DFT results

[r2SCAN] Ag2 Cu1 O7 P2 (C2/c): phonon contribution to the entropy (T = 50 K) = 42 J/(mol K), phonon contribution to the entropy (T = 100 K) = 101 J/(mol K), phonon contribution to the entropy (T = 200 K) = 198 J/(mol K), phonon contribution to the entropy (T = 298 K) = 274 J/(mol K), phonon contribution to the entropy (T = 600 K) = 440 J/(mol K), phonon contribution to the entropy (T = 1000 K) = 582 J/(mol K)
[r2SCAN] AgRu(PO4)2 (C2/m): phonon contribution to the entropy (T = 50 K) = 20 J/(mol K), phonon contribution to the entropy (T = 100 K) = 60 J/(mol K), phonon contribution to the entropy (T = 200 K) = 143 J/(mol K), phonon contribution to the entropy (T = 298 K) = 214 J/(mol K), phonon contribution to the entropy (T = 600 K) = 377 J/(mol K), phonon contribution to the entropy (T = 1000 K) = 517 J/(mol K)
[r2SCAN] neodymium heptatantalate (NdTa7O19) (P-6c2): phonon contribution to the entropy (T = 50 K) = 43 J/(mol K), phonon contribution to the entropy (T = 100 K) = 140 J/(mol K), phonon contribution to the entropy (T = 200 K) = 351 J/(mol K), phonon contribution to the entropy (T = 298 K) = 529 J/(mol K), phonon contribution to the entropy (T = 600 K) = 926 J/(mol K), phonon contribution to the entropy (T = 1000 K) = 1253 J/(mol K)
[r2SCAN] La1 N2 Pa1 Te1 (I4mm): phonon contribution to the entropy (T = 50 K) = 19.5 J/(mol K), phonon contribution to the entropy (T = 100 K) = 54.5 J/(mol K), phonon contribution to the entropy (T = 200 K) = 109.0 J/(mol K), phonon contribution to the entropy (T = 298 K) = 149.0 J/(mol K), phonon contribution to the entropy (T = 600 K) = 228.5 J/(mol K), phonon contribution to the entropy (T = 1000 K) = 290.5 J/(mol K)
[r2SCAN] double perovskite LiLa2SbO6: phonon contribution to the entropy (T = 50 K) = 17 J/(mol K), phonon contribution to the entropy (T = 100 K) = 58 J/(mol K), phonon contribution to the entropy (T = 200 K) = 144 J/(mol K), phonon contribution to the entropy (T = 298 K) = 216 J/(mol K), phonon contribution to the entropy (T = 600 K) = 370 J/(mol K), phonon contribution to the entropy (T = 1000 K) = 492 J/(mol K)
[r2SCAN] thenardite-type cadmium orthosilicate (Cd2SiO4): phonon contribution to the entropy (T = 50 K) = 14.0 J/(mol K), phonon contribution to the entropy (T = 100 K) = 44.8 J/(mol K), phonon contribution to the entropy (T = 200 K) = 103.6 J/(mol K), phonon contribution to the entropy (T = 298 K) = 150.5 J/(mol K), phonon contribution to the entropy (T = 600 K) = 252.7 J/(mol K), phonon contribution to the entropy (T = 1000 K) = 336.0 J/(mol K)
[r²SCAN+rVV10] Nd3AgSiSe7 (P63): phonon contribution to the entropy (T = 50 K) = 60 J/(mol K), phonon contribution to the entropy (T = 100 K) = 174 J/(mol K), phonon contribution to the entropy (T = 200 K) = 342 J/(mol K), phonon contribution to the entropy (T = 298 K) = 452 J/(mol K), phonon contribution to the entropy (T = 600 K) = 655 J/(mol K), phonon contribution to the entropy (T = 1000 K) = 806 J/(mol K)
[r2SCAN] filled skutterudite SrFe4Sb12: phonon contribution to the entropy (T = 50 K) = 71 J/(mol K), phonon contribution to the entropy (T = 100 K) = 228 J/(mol K), phonon contribution to the entropy (T = 200 K) = 468 J/(mol K), phonon contribution to the entropy (T = 298 K) = 626 J/(mol K), phonon contribution to the entropy (T = 600 K) = 915 J/(mol K), phonon contribution to the entropy (T = 1000 K) = 1129 J/(mol K)